Computed values

At the DFT-r2SCAN level, TiCrB4 (Immm) shows a titanium electric field gradient (V_zz) of 0.96 ×10²¹ V/m², an electric field gradient asymmetry η at the titanium nucleus of 0.29, a Ti quadrupolar coupling constant C_Q (absolute value) of 5.74 MHz, a highest Ti NQR frequency of 1.22 MHz, a chromium electric field gradient (V_zz) of -2.28 ×10²¹ V/m² and an electric field gradient asymmetry η at the chromium nucleus of 0.08.
At the r2SCAN+rVV10 level, neutral V_Ba in hexagonal BaTaSe₃ (P6₃/mmc, #194) (under barium-rich conditions) shows an energy of formation with atoms fixed at their unrelaxed positions of 4.47 eV and a change in total magnetic moment of 0.0 Bohr magnetons.
At the DFT-PBEsol level, triclinic MgZnCdSe₃ (P1, #1) shows a formation energy from the elements of -0.81 eV per atom.
According to DFT-r2SCAN, tetragonal ordered Ta₀.₅Nb₀.₅Rh (P4/mmm, #123) has an interband ε_2 at 0.5 eV of 43, an interband ε_2 at 0.75 eV of 25, an interband ε_2 at 1 eV of 20, an interband ε_2 at 1.25 eV of 17, an interband ε_2 at 1.5 eV of 17 and an interband ε_2 at 2 eV of 34.
According to DFT-r2SCAN, monoclinic Ni₄CuGe (C2/m, #12) has a Drude plasma energy ħΩ_p of 4.91 eV, a square root of the mean-square Fermi velocity of 3.66 ×10⁵ m/s, an electrical resistivity times electron MFP of 8.10 ×10⁻¹⁶ Ω m², a min. plasma freq. of 4.50 eV, a max. plasma freq. of 5.29 eV and a ρ × λ (best axis) of 7.33 ×10⁻¹⁶ Ω m².
At the DFT-r2SCAN level, monoclinic Y₈MgC₄ (C2/m, #12) shows a formation energy from the elements of -0.34 eV per atom.
At the r2SCAN+rVV10 and r2SCAN level, hexahydroborite (Ca[B(OH)₄]₂·2H₂O) shows a Frohlich constant for electrons of 2.35, a polaron binding energy for electrons of 192 meV, an effective mass of the electron polaron of 0.87 m_e, a hole Fröhlich coupling constant of 6.46 and an average LO phonon energy of 79 meV.
At the r2SCAN with HSE06 band edges level, V_O in monoclinic Tb₃ONSe₂ (C2/m, #12) (at the defect's most favorable μ limit) (remark: further charges may be stable) shows a midgap formation energy of -0.37 eV.
According to DFT-r2SCAN, Sr6ScRu2O12 (C2/m) has a Sr 4d partial density of states at the Fermi level per eV per Sr atom of 0.046, a Sc 3d partial density of states at the Fermi level per eV per Sc atom of 0.028, a Ru 4d partial density of states at the Fermi level per eV per Ru atom of 1.62 and an O 2p partial density of states at the Fermi level per eV per O atom of 0.13.
At the HSE06 + SOC level, p-type carriers in monoclinic BaIn₂As₂ (P2/m, #10) shows a peak relaxation-time-normalized power factor at 300 K of 4.0 ×10¹⁰ W/(m K² s), a peak relaxation-time-normalized power factor at 600 K of 9.1 ×10¹⁰ W/(m K² s) and a peak relaxation-time-normalized power factor at 900 K of 15 ×10¹⁰ W/(m K² s).
According to r2SCAN+rVV10, Si–N glass (48 at.% Si and 52 at.% N, ρ = 2.982 g/cm³) (remark: a learned potential made the glass) has a mean Born charge of N of -2.69 e and a mean Born charge of Si of 2.92 e.
According to r2SCAN + SOC, free carriers (electrons) in hexagonal CaGa₂ (P6₃/mmc, #194) (remark: The undoped crystal's own electrons and holes change the coefficient by 10 μV/K or more up to 10²¹ per cm³ at 300 K, up to 10²¹ at 600 K and up to 10²¹ at 900 K, and the second set's often at heavier doping and lower temperature too. Those values hang on the overlap, and on giving electrons and holes the same relaxation time. r2SCAN can close a real gap. HSE06 gives these bands no gap) has a 600 K Seebeck coefficient when doped to 1e+18 carriers per cubic centimeter of -26 μV K⁻¹, a 600 K Seebeck coefficient when doped to 1e+19 carriers per cubic centimeter of -27 μV K⁻¹, a 600 K Seebeck coefficient when doped to 1e+20 carriers per cubic centimeter of -30 μV K⁻¹ and a 600 K Seebeck coefficient when doped to 1e+21 carriers per cubic centimeter of -43 μV K⁻¹.